Formula; Symmetry; Functional; Bulk modulus [GPa]
In2Ga2AlN5; R3m; PET-MAD-S 1.6 (machine-learned potential); 168